Simulation summary

crystal	space group	functional	conventional cell volume (Z = 4) [Å³]
cubic Ba2NdIn	No. 225	MACE-MPA-0 (machine-learned potential)	638.4